DFT results

Compound, Symmetry, System, Method, Remark, Result
monolayer GaSe on Os(0001), -, -, r²SCAN+rVV10, -, unrelaxed work of adhesion 0.912 J/m²; equilibrium interlayer distance deq 2.469 Å; work function Φ of the contact 5.465 eV; VL shift on addition of the two-dimensional layer -1.295 eV
CuAs3O8, "C2/m, no. 12", -, HSE06 hybrid DFT, doubtful: it relaxed to a cell whose proportions differ from the given one's by over 8%, computed band gap 1.6 eV
Rb3FrBr4, "Cmmm, no. 65", -, r2SCAN meta-GGA, -, computed lowest direct bandgap 4.673 eV
Zr2N2Po (0001), "P6_3/mmc, no. 194", -, r2SCAN meta-GGA, -, surface energy per unit area 0.5 J/m²
strontium tellurite, "P2_1/c, no. 14", holes, r²SCAN + spin-orbit coupling, "The holes are so heavy that they may hop rather than move in bands, which the calculation assumes", Seebeck coefficient at 900 K and a carrier concentration of 1e+18 cm⁻³ 820 μV/K; Seebeck coefficient at 900 K and a carrier concentration of 1e+19 cm⁻³ 622 μV/K; Seebeck coefficient at 900 K and a carrier concentration of 1e+20 cm⁻³ 423 μV/K; Seebeck coefficient at 900 K and a carrier concentration of 1e+21 cm⁻³ 221 μV/K
ordered Hf0.5Zr1.5Ge, "Fmm2, no. 42", -, r2SCAN meta-GGA, -, mean atomic volume 20 A^3/atom
zero-dimensional perovskite tetracesium lead hexabromide, -, -, r²SCAN+rVV10, -, energy separation between the two highest valence bands 0.00 eV
Na3SbF6, "R3, no. 146", -, r2SCAN meta-GGA, doubtful, harmonic average of the effective mass of holes over crystal directions 5.129 m₀
AlAgSiTe4, "I-4, no. 82", -, r²SCAN + spin-orbit coupling, -, "thermopower S (undoped, a direction, 600 K) -22 μV/K; thermopower S (undoped, a direction, 900 K) -57 μV/K; intrinsic Seebeck coefficient along the c axis at 600 K -390 μV/K; intrinsic Seebeck coefficient along the c axis at 900 K -303 μV/K"
NiCoMn2, "P4/mmm, no. 123", -, r2SCAN meta-GGA, -, Re εr at 633 nm wavelength 3.8; imaginary dielectric function ε2(633 nm) 17
Cs3CaHg2Br9, P-3m1, -, r²SCAN+rVV10, -, formation energy from the elements -1.5 eV per atom
Cs2KRhC6N6, "P2_1/c, no. 14", -, r2SCAN meta-GGA, -, "ωLO,max 2182 1/cm"
K2Fe2O9As2, "Pnma, no. 62", -, r²SCAN+U, -, maximum spin moment within an atomic sphere 3.94 Bohr magnetons; average spin splitting within 1 eV below the valence band maximum 0.001 eV; average spin splitting in the lowest 1 eV of unoccupied states 0.00 eV; energy by which the best altermagnetic configuration is favored over the best non-altermagnetic one 0.0 meV per magnetic atom
Nb6GeSb, "Pm-3, no. 200", -, r2SCAN meta-GGA, -, free-carrier plasma frequency 2.97 eV; rms electron group velocity at EF 2.04 ×10⁵ m/s; ρ0λ product 13.8 ×10⁻¹⁶ Ω m²
Rb2AsF6, "Fm-3m, no. 225", -, r2SCAN meta-GGA, -, abs(CQ) for As 0.084 MHz; highest As NQR frequency 0.042 MHz; EFG Vzz (F) 13.2 ×10²¹ V/m²; F-site field-gradient asymmetry parameter 0.00
Sn2Zr3S8, "C2/m, no. 12", -, HSE06 + spin-orbit coupling, -, intrinsic S(600 K) along the σ_max axis 37 μV/K; intrinsic S(900 K) along the σ_max axis 150 μV/K; Seebeck coefficient S of the undoped material at 600 K along the axis of second-highest conductivity 748 μV/K; Seebeck coefficient S of the undoped material at 900 K along the axis of second-highest conductivity 487 μV/K; 600 K undoped thermopower along the axis of third-highest σ -662 μV/K; 900 K undoped thermopower along the axis of third-highest σ -474 μV/K